Simulation summary

Calculations on Ga2MgH2F6 (C2/m) with the Bethe-Salpeter equation for an X-ray absorption spectrum (on r2SCAN's bands) yield a BSE absorption cross-section at the first F K-edge peak of 0.99 Mb.